| Crystal | Space group | Method | Total spin moment [μB per formula unit] |
|---|---|---|---|
| Hg3ZnS2Cl4 | P63mc | r²SCAN | 0.00 |
| TlMnIO6 | P312 | r²SCAN | 0.00 |